Computed values

At the r2SCAN level, Al3BC3 [P63cm, No. 185] (at a temperature of 600 K) shows a cubic forces at classical thermal displacements percent of harmonic of 19, a four phonon percent of heat carrying phonons scattering of 9 and a tunnelling percent of conductivity of 7.
According to r2SCAN, PtRhSc2 [Fm-3m, No. 225] has a states at the Fermi level per eV per atom of its element (Sc 3d) of 0.38, a states at the Fermi level per eV per atom of its element (Rh 4d) of 0.48 and a states at the Fermi level per eV per atom of its element (Pt 5d) of 0.32.
According to r2SCAN, Mn2Se3 [R-3] has a theoretical band gap of 0.0 eV.
At the r²SCAN with spin–orbit coupling level, conduction electrons in ordered SnTe0.25S0.75 [Pm, No. 6] (remark: The undoped crystal's own electrons and holes change the coefficient by 10 μV/K or more up to 10¹⁸ per cm³ at 600 K and up to 10¹⁹ at 900 K, and the second set's often at heavier doping and lower temperature too. Those values hang on the gap, and on giving electrons and holes the same relaxation time. r2SCAN usually makes a gap too narrow. HSE06 gives these bands a gap of 0.66 eV) shows a highest power factor over relaxation time (with a coefficient of at least 100 microvolt per K, 300 K) of 8.1 ×10¹⁰ W/(m K² s) and a highest power factor over relaxation time (with a coefficient of at least 100 microvolt per K, 600 K) of 40 ×10¹⁰ W/(m K² s).
At the r²SCAN with HSE06 band edges level, a vanadium dopant on a Be site in wurtzite BeO shows a transition level above valence band (+3/+2) of 1.08 eV, a transition level below conduction band (+3/+2) of 8.49 eV, a transition level above valence band (+2/+1) of 2.27 eV, a transition level below conduction band (+2/+1) of 7.31 eV, a transition level above valence band (+1/0) of 5.39 eV and a transition level below conduction band (+1/0) of 4.19 eV.
According to r²SCAN+rVV10, AgAuF5 [C2/c] has a mean electron effective mass of 2.50 m_e.
At the r2SCAN level, Ca2CeS4 [Pbam] shows a distance to the next valence band of 0.00 eV.
According to r2SCAN, a cubic perovskite HgCsF3(2 1 0) slab (a half layer of CsF termination above HgF2) has a surface energy of 0.3 J/m2.
According to r2SCAN, PtPdB [Fdd2, No. 43] has a nearest neighbours (Pt–B) of 2.15 Å and a nearest neighbours (Pd–B) of 2.22 Å.
According to r2SCAN, NiSbP [P213, No. 198] has a states at the Fermi level of 0.25 per eV per atom.
According to r²SCAN+rVV10 shifted to the HSE06 gap, ordered Mg0.5Cd0.5Te0.5Se0.5 [I212121, No. 24] has a refractive index at long wavelengths of 2.38, an electronic permittivity of 5.65, a refractive index at 589 nm of 2.60, a birefringence at long wavelengths of 0.002, a birefringence at 589 nm of 0.005 and an onset of direct absorption at 1 per μm of 2.25 eV.
At the HSE06 level, Tl2VI2Br4 [Immm] shows a theoretical least direct gap of 1.17 eV and a theoretical band gap with spin-orbit coupling of 1.13 eV.
According to r2SCAN, UCe2S3 [P-3m1, No. 164] has an energy above hull of 14 meV/atom, a cohesive energy of 5.85 eV/atom, a density of 7.22 g/cm³ and a formation energy with spin-orbit coupling of -2.135 eV/atom.
At the r2SCAN level, Co2Mg3Y4 [P2/m, No. 10] (remark: metallic, and in good metals electrons carry most of the heat) shows a bulk over shear modulus of 1.90, a longitudinal sound speed of 4.39 km/s, a transverse sound speed of 2.44 km/s, a mean sound speed of 2.72 km/s, a Debye temperature of 280 K and a minimum lattice thermal conductivity of 0.62 W/(m K).
At the HSE06+D3 level, a sheet of Sb2SSeTe [Cm] (2 layers) shows a cleavage energy of 0.3 J/m2.
At the r²SCAN with spin–orbit coupling level, hole transport in y-Y2Si2O7 (remark: The holes are so heavy that they may hop rather than move in bands, which the calculation assumes) shows a highest power factor over relaxation time (300 K) of 9.6 ×10¹⁰ W/(m K² s), a highest power factor over relaxation time (600 K) of 14 ×10¹⁰ W/(m K² s) and a highest power factor over relaxation time (900 K) of 15 ×10¹⁰ W/(m K² s).
At the r2SCAN level, Ga5Pt2Ca [Immm, No. 71] shows an elastic constant (C11) of 123 GPa, an elastic constant (C12) of 77.1 GPa, an elastic constant (C13) of 51.7 GPa, an elastic constant (C22) of 142 GPa, an elastic constant (C23) of 78.5 GPa and an elastic constant (C33) of 168 GPa.
At the r²SCAN+rVV10 level, FeH3C4PO4 [Cc] shows a net magnetic moment of 0.0 μB/atom.
According to r²SCAN with HSE06 band edges, an As monovacancy (V_As) in ZnBeGe2As4 [I-4, No. 82] (remark: further charges may be stable) has a unpaired electrons (charge 0) of 1 and a unpaired electrons (charge -1) of 0.00.
According to r2SCAN, Ti2MnB2 [Immm] has a volume of 10 Å³/atom.
At the r²SCAN with spin–orbit coupling level, hole transport in Cr2Rb2O7 [C2/c, No. 15] (remark: The holes are so heavy that they may hop rather than move in bands, which the calculation assumes) shows a Seebeck coefficient at 900 K (doping 1e+18 per cm³) of 871 μV/K, a Seebeck coefficient at 900 K (doping 1e+19 per cm³) of 672 μV/K, a Seebeck coefficient at 900 K (doping 1e+20 per cm³) of 474 μV/K and a Seebeck coefficient at 900 K (doping 1e+21 per cm³) of 274 μV/K.
According to r2SCAN, HfCu2Bi2O4S2 [I4/mmm, No. 139] has an electrons per atom (filled shells, Bi 6s) of 1.8, a band centre from the valence band top (filled shells, Bi 6s) of -10.11 eV, an electrons per atom (filled shells, Bi 6p) of 1.4, a band centre from the valence band top (filled shells, Bi 6p) of -5.45 eV, an electrons per atom (filled shells, Cu 3d) of 9.8 and a band centre from the valence band top (filled shells, Cu 3d) of -2.17 eV.
According to r²SCAN+rVV10, amorphous Al62B20Si11Ca7 oxide (remark: a learned potential made the glass) has a density of 2.851 g/cm³, a Young's modulus of 111.704 GPa, a mean coordination of the cations of 4.308, a mean bond length of 1.787 Å and a formation energy of -3.066 eV/atom.
At the r2SCAN level, Ag3Y [I4/mmm, No. 139] (spin polarization neglected) shows a density of 8.51 g/cm³, a cohesive energy of 3.39 eV/atom and a states at Fermi level of 0.506 per eV per atom.
According to r2SCAN, Co3Hf2Sc [P4/mmm, No. 123] has a states at the Fermi level of 0.36 per eV per atom.
At the r2SCAN level, a TiAs2(1 1 0) slab [Pnnm, No. 58] shows a surface energy of 0.8 J/m2.
According to r2SCAN, Ge2IrO6 [Pbcn, No. 60] has a formation energy of -1.4 eV/atom.
At the r²SCAN+rVV10 level, ScBaLiBr6 [P-31c, No. 163] shows an electron density of states mass of 18 m_e, an effective density of conduction states at 300 K of 2e+21 per cm³, a distance to the next conduction band of 0.00 eV, a hole mass of 5.1 m_e, a hole density of states mass of 13 m_e and an effective density of valence states at 300 K of 1.2e+21 per cm³.
At the r²SCAN with HSE06 band edges level, Cl on O's site in β-MgMoO4 [C2/m] (site 8j at 0.14 0.36 0.61, in the growth that favours it most) shows a formation energy with Fermi level in mid gap of 0.68 eV.
According to r2SCAN, Pt2Rh [P-3m1, No. 164] has an absorption of a small sphere in water (400 to 700 nm) of 9.7 μm²/μm³ and an absorption of a small sphere in water (700 to 1350 nm) of 1.6 μm²/μm³.
According to TASK, SnGeS3 [R-3] (remark: doubtful) has a mean electron effective mass of 0.83 m_e.
According to r2SCAN, SnScAgS4 [Imma, No. 74] has an elastic constant (C44) of 37.1 GPa, an elastic constant (C55) of 30.2 GPa and an elastic constant (C66) of 14.7 GPa.